With r²SCAN, we obtain for UB2 (P6/mmm) a unit cell volume (Z = 1) of 33.42 Å³. With r2SCAN+rVV10, we obtain for Rb2HgP (P6_3/mmc) a unit cell volume (Z = 4) of 555.8 Å³. With HSE, we obtain for Ta3ZrW2 (P4/mmm) a unit cell volume of 108.0 Å³, a number of atoms in the cell of 6 and a volume per atom of 17.99 Å³. With r²SCAN, we obtain for RaSr2WO6 (R3m) a unit cell volume (hexagonal axes) of 481.8 Å³, a number of atoms in the cell of 30 and a volume per atom of 16.06 Å³. Calculations on V6Mo5In (Immm) with GGA-PBEsol yield a unit cell volume of 345.4 Å³ and a number of atoms in the cell of 24. Calculations on Sc6GeSe5 (C2/m) with r²SCAN yield a unit cell volume (24 atoms) of 493.4 Å³ and a volume per atom of 20.56 Å³. Calculations on Hf4Au4InGa3 (P-43m) with HSE yield a unit cell volume of 248.4 Å³ and a number of formula units Z of 1. With r²SCAN, we obtain for LiSi (I4_1/amd) a unit cell volume (Z = 12) of 334.8 Å³. Calculations on 2H β-GaSe with PBE+D3(BJ) yield a unit cell volume (Z = 4) of 197.2 Å³ and a volume per atom of 24.65 Å³. With r2SCAN+SOC, we obtain for InGa4Sb5 (I-4m2) a unit cell volume of 601.4 Å³ and a number of atoms in the cell of 20. Calculations on CsLaSSe (R3m) with GGA-PBEsol yield a unit cell volume (hexagonal axes) of 398.1 Å³ and a number of formula units Z of 3. With vdW-DF3-opt2, we obtain for K4CdAs2 (R-3m) a unit cell volume (hexagonal axes, 21 atoms) of 782.1 Å³ and a volume per atom of 37.24 Å³. With r²SCAN, we obtain for CuInO2 (C2/m) a unit cell volume (Z = 2) of 110.1 Å³. Calculations on PdGa6 (P4/mmm) with SevenNet-l3i5 (machine-learned potential) (remark: doubtful: it relaxed to a cell whose proportions differ from the given one's by over 8%) yield a unit cell volume (Z = 1) of 129.8 Å³ and a volume per atom of 18.54 Å³. With rev-vdW-DF2, we obtain for Mo4S2SeTe5 (P3m1) a unit cell volume of 272.1 Å³ and a number of formula units Z of 1. Calculations on NaCa2Nb3O10 (P4/mmm) with r²SCAN yield a unit cell volume (16 atoms) of 225.6 Å³. Calculations on SnTeO4F2 (Pbcn) with r2SCAN+rVV10 yield a unit cell volume (32 atoms) of 395.8 Å³. Calculations on Hg2STe (P3m1) with PBEsol+D3 yield a unit cell volume of 115.6 Å³ and a number of formula units Z of 1. Calculations on MgAgSb (I-4c2) with r2SCAN+rVV10 yield a unit cell volume of 1061 Å³ and a number of atoms in the cell of 48. Calculations on La3Ru2Si3 (Cmcm) with r²SCAN yield a unit cell volume (32 atoms) of 709.1 Å³. With r²SCAN, we obtain for Mn4Pd3Cu (P4/mmm) (remark: not the ground state) a unit cell volume of 117.0 Å³, a number of formula units Z of 1 and a volume per atom of 14.62 Å³. With GGA-PBEsol, we obtain for Cu2TlBSe4 (Ama2) a unit cell volume of 661.4 Å³, a number of formula units Z of 4 and a volume per atom of 20.67 Å³. With HSE06+D3, we obtain for PtSnS3 (Pnma) a unit cell volume of 387.8 Å³ and a number of atoms in the cell of 20. With GGA-PBEsol, we obtain for MgCaZnO3 (P3m1) a unit cell volume (6 atoms) of 81.33 Å³ and a volume per atom of 13.56 Å³.